First-principles data

With r2SCAN meta-GGA, we obtain for Cr8Mn in I4/mmm an energy above hull (E_hull) of 18 meV/atom, an atomization energy per atom of 3.44 eV per atom, a total density of states (TDOS) at E_F of 0.37 per eV per atom, a bare electronic specific heat coefficient γ of 7.92 mJ/(mol K²) and a density ρ of 6.62 g/cm^3.

With r2SCAN meta-GGA, we obtain for Zr2MnRu in P4/mmm an energy above hull (E_hull) of 90 meV/atom, an atomization energy per atom of 5.56 eV per atom, a total density of states (TDOS) at E_F of 0.76 per eV per atom, a bare electronic specific heat coefficient γ of 7.20 mJ/(mol K²) and a density ρ of 7.98 g/cm^3.

Calculations on PtH2Cl6 in C2/c with r²SCAN+rVV10 yield a vibrational contribution to the entropy at 50 K of 46.8 J/(mol K), a vibrational contribution to the entropy at 100 K of 110.7 J/(mol K), a vibrational contribution to the entropy at 200 K of 212.4 J/(mol K), a vibrational contribution to the entropy at 298 K of 284.4 J/(mol K), a vibrational contribution to the entropy at 600 K of 422.1 J/(mol K) and a vibrational contribution to the entropy at 1000 K of 528.3 J/(mol K).

Calculations on Hf2MnNi3 in P6_3/mmc with r2SCAN meta-GGA yield an energy above hull (E_hull) of 35 meV/atom, an atomization energy per atom of 5.38 eV per atom, a total density of states (TDOS) at E_F of 0.74 per eV per atom, a bare electronic specific heat coefficient γ of 10.50 mJ/(mol K²), a density ρ of 11.56 g/cm^3 and a ΔE_f with SOC of -0.399 eV per atom.

With r²SCAN+U, we obtain for Y2FeSbO7 in Imma a vibrational contribution to the entropy at 50 K of 11 J/(mol K), a vibrational contribution to the entropy at 100 K of 48 J/(mol K), a vibrational contribution to the entropy at 200 K of 135 J/(mol K), a vibrational contribution to the entropy at 298 K of 211 J/(mol K), a vibrational contribution to the entropy at 600 K of 376 J/(mol K) and a vibrational contribution to the entropy at 1000 K of 510 J/(mol K).

With r²SCAN+rVV10, we obtain for Ag3PtBr8 in C222 an energy above hull (E_hull) of 26 meV/atom, an atomization energy per atom of 2.65 eV per atom, a total density of states (TDOS) at E_F of 0.45 per eV per atom, a bare electronic specific heat coefficient γ of 12.6 mJ/(mol K²), a density ρ of 5.94 g/cm^3 and a ΔE_f with SOC of -0.356 eV per atom.

With PBEsol+DMFT, we obtain for a (100) film of Ni5Ge (about 11 Å thick) a Sommerfeld coefficient γ of 38.436 mJ/(mol K²).

Calculations on Mg3PtO2(BO3)2 in C2/m with r2SCAN meta-GGA yield a vibrational contribution to the entropy at 50 K of 6 J/(mol K), a vibrational contribution to the entropy at 100 K of 29 J/(mol K), a vibrational contribution to the entropy at 200 K of 108 J/(mol K), a vibrational contribution to the entropy at 298 K of 185 J/(mol K), a vibrational contribution to the entropy at 600 K of 371 J/(mol K) and a vibrational contribution to the entropy at 1000 K of 533 J/(mol K).